Calculated properties

Crystal; Symmetry; System; Functional; Remark; Result
hexagonal CaAs; P6̄2m, #189; V_As[0], Wyckoff 2e, x = 0, y = 0, z = 0.29, arsenic-rich growth conditions; r2SCAN+rVV10; -; formation energy 1.84 eV
BeAl2S4; I-42m; -; HSE06; -; magnetization M 0.00 μB per atom
tetragonal FeAlO₄; I4₁md, #109; Fe_Al[0], calculated in a cell of 36 atoms; r2SCANh; "not the ground state; doubtful: the result may have an error that comes from the set-up or the analysis"; computed energy of the lowest unoccupied state relative to the highest occupied state 0.000 eV
monoclinic Li₂CeSe₃; C2/m, #12; -; HSE06; -; computed VBM–CBM gap 1.82 eV
CaYGa3; Cmcm; -; r2SCAN; -; "electric field gradient (EFG) Vzz at calcium nuclei 0.41 ×10²¹ V/m²; calcium electric field gradient (EFG) asymmetry parameter 0.43; magnitude of the Ca quadrupole coupling constant 0.400 MHz; highest nuclear quadrupole resonance frequency of calcium 0.084 MHz; electric field gradient (EFG) Vzz at yttrium nuclei 1.56 ×10²¹ V/m²; yttrium electric field gradient (EFG) asymmetry parameter 0.16"
cubic TaNbCr₄; F4̄3m, #216; -; r2SCAN; -; "elastic stiffness constant C11 330 GPa; elastic stiffness constant C12 212 GPa; elastic stiffness constant C44 86.5 GPa"
monoclinic Ag₅InSn; C2/c, #15; 119Sn Mössbauer parameters; r2SCAN; -; "isomer shift at Sn nuclei (CaSnO₃ or SnO₂ standard) 2.21 mm/s; quadrupolar splitting for Sn -1.10 mm/s; electric field gradient (EFG) Vzz at tin nuclei 13.1 ×10²¹ V/m²; tin electric field gradient (EFG) asymmetry parameter 0.28"
NbPt3; Pmmn; neutral Nb vacancy, Nb-rich; r2SCAN; -; formation energy 3.92 eV
monoclinic LaCO; C2/m, #12; (001) surface plane, outermost layer O, subsurface La, from the bulk band edges; HSE06; -; surface electron affinity (EA) 1.63 eV
hexagonal ScAlCO; P6₃mc, #186; Zr_Sc, in the growth limit that most favours this defect; r2SCAN with HSE06 band edges; further charges may be stable; defect formation energy at mid-gap 0.41 eV
trigonal NaInNpBr₆; P3̄1c, #163; -; r2SCAN+rVV10; -; volume 34.9 Å^3/atom
tetragonal AuCd₂InSe₄; I4̄2m, #121; -; LDA; -; E_form -0.38 eV/atom